Calculated properties

When IrPt2Zn4 (No. 65) is calculated with r2SCAN meta-GGA, the reflectance at 450 nm is 55 %, the reflectance at 550 nm is 64 %, the reflectance at 633 nm is 65 % and the reflectance at 650 nm is 64 %. When HfTaSnC (P-3m1) is calculated with r2SCAN meta-GGA, the real part of the dielectric constant at a wavelength of 633 nm is 0.07 and the absorptive part ε2 of the complex permittivity for 633 nm light is 16. We ran r2SCAN+rVV10 on cubic AlSb(111)B with a cubic VH2(111) overlayer (remark: this method failed a lab check: work of separation) and found that its ideal work of separation (W_sep) is 0.950 J m-2. We ran r2SCAN+rVV10 on Sr2YAgSe4 (No. 10) and found that its specific heat at constant volume at 298 K is 0.282 J/(g K).